Computed values

When calcium titanium molybdenum oxide (Ca2TiMoO6) (P-1) is calculated with r2SCAN+U, the centroid of the Ca-projected phonon DOS is 205 cm^-1, the centroid of the Ti-projected phonon DOS is 300 cm^-1, the centroid of the Mo-projected phonon DOS is 253 cm^-1 and the centroid of the O-projected phonon DOS is 411 cm^-1.

We ran r2SCAN with HSE06 band edges on sulfur at the nitrogen position in magnesium titanium nitride (Mg4TiN4) (P-1) (Wyckoff 2i, x = 0.34, y = 0.32, z = 0.53, growth conditions giving the defect its lowest formation energy) (remark: further charges may be stable) and found that its E_form (EF at midgap) is 0.43 eV.

When RhSi2 (Fm-3m) is calculated with HISS, the B0 is 189 GPa.

We ran r2SCAN+U+rVV10 on FeHCl4 (P21/m) and found that its Néel temperature is 59 K, its magnetic ordering temperature in the mean-field approximation is 204 K, its Curie–Weiss temperature is -207 K, its magnon bandwidth W is 21 meV and its maximum magnon velocity v_max is 11 km/s.

We ran PBEsol on intermetallic Ru2PtCuAl2 (C2) and found that its lowest zone-center optical phonon frequency (negative if imaginary) is 96.17 cm^-1, its dimensionless electron–phonon coupling λel-ph is 0.368 and its electronic mean free path at T = 300 K is 5.214 nm.

When Tl2Ba(SeO3)2 (R-3m) is calculated with r2SCAN, the r²SCAN energy gap without spin-orbit interaction is 3.97 eV.

We ran r2SCAN shifted to the HSE06 gap on KTc(SO4)2 (R-3) and found that its refractive index n (λ → ∞) is 1.72, its ε∞ is 2.96, its index of refraction n for 589 nm light is 1.76, its birefringence Δn at long wavelengths is 0.026, its double refraction for 589 nm light is 0.058 and its energy at which direct absorption first reaches 1 per micrometre is 2.46 eV.

When Tl2Sc2TeS6 (C2/m) is calculated with r2SCAN+rVV10, the Tl root mean square displacement (1D RMSD) at 0 K is 0.047 Å, the Sc root mean square displacement (1D RMSD) at 0 K is 0.049 Å, the Te root mean square displacement (1D RMSD) at 0 K is 0.039 Å and the S root mean square displacement (1D RMSD) at 0 K is 0.054 Å.

We ran r2SCAN on Ti3MnRu2Al3 (P-62m) and found that its imaginary part of the interband dielectric function at 0.5 eV is 26, its imaginary part of the interband dielectric function at 0.75 eV is 40, its imaginary part of the interband dielectric function at 1 eV is 29, its imaginary part of the interband dielectric function at 1.25 eV is 23, its imaginary part of the interband dielectric function at 1.5 eV is 24 and its imaginary part of the interband dielectric function at 2 eV is 30.

When ZrVS3Se (Pm) (+1.5% uniaxial strain along [010]) is calculated with vdW-DF, the electronic DOS in a window of about ±0.2 eV centered on the Fermi energy is 0.566 states/eV per atom, the DOS spin polarization near EF is 90.81 % and the largest local magnetic moment (spin contribution) is 1.188 Bohr magnetons.

When copper tin silicide (Cu5SnSi) (P4/mmm) is calculated with PET-OMat-S (machine-learned potential), the lowest zone-center optical phonon frequency (negative if imaginary) is 57.96 cm^-1.

We ran r2SCAN on Ag3GeCl2F6 (C2/m) and found that its Drude plasma energy ħΩ_p is 1.12 eV, its RMS Fermi velocity is 1.63 ×10⁵ m/s, its ρ0λ product is 67.8 ×10⁻¹⁶ Ω m², its smallest principal plasma frequency is 0.70 eV, its maximum plasma frequency is 1.53 eV and its ρ0λ along the best axis is 39.5 ×10⁻¹⁶ Ω m².

When the interchange of one In atom and one Zr atom in intermetallic ZrIn3 (I4/mmm) (charge: 0) is calculated with r2SCAN, the energy required to interchange two atoms on nearby lattice sites is 1.76 eV.

When titanium tantalum carbide (Ti2TaC3) (Pnma) is calculated with r2SCAN, the second-order elastic constant C11 is 579 GPa, the second-order elastic constant C12 is 130 GPa, the second-order elastic constant C13 is 160 GPa, the second-order elastic constant C22 is 618 GPa, the second-order elastic constant C23 is 131 GPa and the second-order elastic constant C33 is 577 GPa.

We ran r2SCAN on GaMo4Te4Se4 (F-43m) (remark: has imaginary modes; without LO-TO splitting) and found that its ω_max(Γ) is 328 cm^-1.

We ran r2SCAN on scandium at the copper position in chalcopyrite-type CuPN2 (1-in-8 replacement) and found that its cell length a is 4.519 Å, its lattice constant c is 7.659 Å, its average bond length at the dopant site (4 nearest neighbors) is 2.172 Å and its atomic volume change ΔΩ/Ω0 is 2.207 %.

When conduction-band electrons in rocksaline MgMoN2 is calculated with r2SCAN + SOC (remark: The undoped crystal's own electrons and holes change the coefficient by 10 μV/K or more up to 10¹⁹ per cm³ at 900 K, and the second set's often at heavier doping and lower temperature too. Those values hang on the gap, and on giving electrons and holes the same relaxation time. r2SCAN usually makes a gap too narrow. HSE06 gives these bands a gap of 1.24 eV), the highest power factor normalised by the relaxation time at 300 K is 22 ×10¹⁰ W/(m K² s), the highest power factor normalised by the relaxation time at 600 K is 42 ×10¹⁰ W/(m K² s) and the highest power factor normalised by the relaxation time at 900 K is 67 ×10¹⁰ W/(m K² s).

We ran r2SCAN+rVV10 on MoSe2 monolayer in contact with Y(10-10) and found that its work of separation without relaxation is 2.187 J/m², its out-of-plane spacing between the 2D layer and the electrode is 2.055 Å, its contact work function is 3.492 eV and its vacuum-level shift ΔE_vac upon sheet adsorption is 1.172 eV.

We ran r2SCAN+rVV10 on the (110) surface of Rb2HgAsI6 (Fm-3m) and found that its surface energy per unit area is 0.18 J/m².

We ran r2SCAN+rVV10 on DB-TTF (Cc) and found that its NN C–H separation is 1.08 Å, its nearest-neighbour C–C distance is 1.35 Å and its NN C–S separation is 1.75 Å.

We ran HSE06 on barium cerium germanide (BaCeGe2) (Cmcm) (remark: doubtful: it includes the strain energy of another functional's geometry) and found that its ΔEf is -0.90 eV per atom.

When Ti5Si3C (P63/mcm) is calculated with r2SCAN, the B0 is 161 GPa.

We ran r2SCAN on copper platinum tungsten oxide (CuPtWO6) (Pc) and found that its second-order elastic constant C46 is -26.0 GPa.

We ran LDA on intermetallic ScAgCd2 (Fm-3m) and found that its ΔEf is -0.33 eV per atom.